- film of Sr3GaN3(0001) on HfS2(0001): r2SCAN+rVV10 with HSE06 band edges VBO (Sr3GaN3 − HfS2) 1.25 eV, CBO (Sr3GaN3 − HfS2) 0.82 eV
- intermetallic Ti2RuRh (Fm-3m): r2SCAN meta-GGA ε″ (interband, 0.5 eV) 70, ε″ (interband, 0.75 eV) 34, ε″ (interband, 1 eV) 25, ε″ (interband, 1.25 eV) 22, ε″ (interband, 1.5 eV) 23, ε″ (interband, 2 eV) 20
- GdNi12B6 (gadolinium nickel boride) (R-3m): r2SCAN meta-GGA mean Bader charge on gadolinium atoms 1.75 e, mean Bader charge on nickel atoms -0.01 e, mean Bader charge on boron atoms -0.28 e
- Tb7Cu3Te12 (terbium copper telluride) (P31m), (0001) slab: r2SCAN meta-GGA (remark: may be polar) γ_surf 0.4 J/m^2
- Cu2ZnGeSe2S2 (Fmm2): r2SCAN meta-GGA a-axis hole mass m_h,a 0.25 m₀, hole effective mass along c 0.87 m₀, m_h* (∥ b) 2.9 m₀
- La3SbO7 (Cmcm), electrons: r2SCAN with spin–orbit coupling (S²σ/τ)_max at room temperature 3.2 ×10¹⁰ W/(m K² s), (S²σ/τ)_max at T = 600 K 8.7 ×10¹⁰ W/(m K² s), (S²σ/τ)_max at T = 900 K 15 ×10¹⁰ W/(m K² s)
- Na3As (sodium arsenide) (Fm-3m): r2SCAN meta-GGA electron DOS mass m_de 0.097 m₀, 300 K effective density of conduction-band states N_C 7.6e+17 cm^-3, energy of the next conduction band above the lowest one 4.18 eV, hole eff. mass 1.1 m₀, m_dh* 5.0 m₀, effective DOS N_v (T = 300 K) 2.8e+20 cm^-3
- intermetallic SrLaAgIn (F-43m): r2SCAN meta-GGA Sr 4d PDOS at E_F (states/eV/Sr atom) 0.46, La 5d PDOS at E_F (states/eV/La atom) 0.88, La 4f PDOS at E_F (states/eV/La atom) 0.15, Ag 4d PDOS at E_F (states/eV/Ag atom) 0.074, In 5s PDOS at E_F (states/eV/In atom) 0.026, In 5p PDOS at E_F (states/eV/In atom) 1.41
- K2Sr2TeO6 (C2/m): r2SCAN meta-GGA electron effective mass m_e* at 11° to [101] 0.49 m₀, b-axis electron effective mass 0.52 m₀, electron effective mass m_e* at 8° to [10−1] 0.58 m₀
- Rb2AgAsS4 (P-1), electrons: r2SCAN with spin–orbit coupling thermoelectric power (TEP) at room temperature with doping of 1e+18 per cubic centimetre -445 μV/K, thermoelectric power (TEP) at room temperature with doping of 1e+19 per cubic centimetre -254 μV/K, thermoelectric power (TEP) at room temperature with doping of 1e+20 per cubic centimetre -110 μV/K, thermoelectric power (TEP) at room temperature with doping of 1e+21 per cubic centimetre -40 μV/K
- RbDyS2 (rubidium dysprosium sulfide) (R-3m): HSE06 hybrid DFT (remark: 4f levels left out) calculated band gap 3.2 eV
- Ni3OF5 (Amm2): r2SCAN+U electron effective mass m* 24.00 m₀
- Y6SeO12 (R-3), N_O defect, site 18f at 0.04 0.18 0.89: r2SCAN with HSE06 band edges zero-phonon line energy E_ZPL for capture of a hole by the defect with charge -1 2.14 eV, E_rel (h⁺ capture at q = -1) 1.02 eV, average phonon energy ⟨ħω⟩ for hole trapping at a defect of charge -1 52 meV, S (Huang–Rhys, lower bound) for h⁺ capture at q = -1 19.6, classical nonradiative hole-trapping barrier (defect charge -1 before capture) 0.31 eV, free-to-bound emission peak (radiative hole capture, initial q = -1) 1.12 eV
- AgAlSiTe4 (I-4): r2SCAN+rVV10 E_f -0.3 eV/atom
- intermetallic CaMgZn2Al (I-4m2), +1.5% biaxial strain in the (001) plane, other dimensions held: PET-OMat-S (machine-learned potential) minimum optical phonon frequency ω_min at the Γ point (imaginary modes negative) 100.6 cm-1
- ordered ZrIrGa0.5Al0.5 (P-6m2): r2SCAN meta-GGA length of lattice vector a 4.383 Å, D_calc 10.76 g/cm^3, average nearest-neighbor distance ⟨d_NN⟩ 2.672 Å
- Ba3ScIrO6 (R-3c): r2SCAN meta-GGA effective mass of conduction electrons within the a–b plane 10 m₀, m_e* along c 0.58 m₀
- intermetallic Ca3Pd2In3 (P-62m): r2SCAN meta-GGA color coordinate L* 82, CIELAB a* (+ red, − green) 0.00, CIELAB b* (+ yellow, − blue) 2, CIE 1976 a,b chroma 2
- Ba2CaAu (Pmmn), -2.4% biaxial strain in the (100) plane, other dimensions held: DFT-LDA density of states N(E) averaged over approximately E_F ± 0.2 eV 1.123 states/eV per atom
- Co2NiInN (cobalt nickel indium nitride) (P4/mmm): r2SCAN with spin–orbit coupling magnetocrystalline anisotropy energy per unit volume 1.31 MJ/m³, magnetic anisotropy energy (MAE) 0.23 meV per magnetic atom, anisotropy field B_a 7.2 T, magnetic hardness parameter √(K/(μ₀M_s²)) 2.80, upper limit of the energy product 42 kJ/m³, net spin magnetization 0.46 T
- SrTa8O14 (strontium tantalum oxide) (Pbam): r2SCAN's bands fitted to HSE06's (with spin-orbit coupling) HSE06+SOC band gap of the bands used 1.02 eV
- ZnGe0.25Ti0.75O3 (R-3), random alloy: r2SCAN meta-GGA energy of mixing 11.3 meV/atom, enthalpic interaction parameter 0.302 eV per shared site, D_calc 5.46 g/cm^3, volume in excess of the Vegard's law prediction 0.0 %
- ScVF7 (scandium vanadium fluoride) (Cmcm): r2SCAN+U electric field gradient (EFG) V_zz at scandium nuclei -2.53 ×10²¹ V/m², (V_xx − V_yy)/V_zz at the Sc site 0.36, magnitude of the Sc quadrupole coupling constant 13.5 MHz, highest zero-field quadrupole resonance frequency of the Sc nuclei 2.84 MHz, electric field gradient (EFG) V_zz at vanadium nuclei 4.77 ×10²¹ V/m², (V_xx − V_yy)/V_zz at the V site 0.01
- Fe2B(101)/rhombohedral GeTe(11-20): r2SCAN+rVV10 (remark: this method failed a lab check: work of separation) W_sep 1.86 J/m^2